First-principles data

Formula  Space group  System  Functional  Result
Mg₂Hg₅S₇  #160  -  mTASK  computed energy gap 1.13 eV
ordered Cd₀.₁₂₅Zn₀.₈₇₅Se  #216  interstitial Se, in the growth that favours it most  r2SCAN with HSE06 band edges  defect formation energy at mid-gap 2.12 eV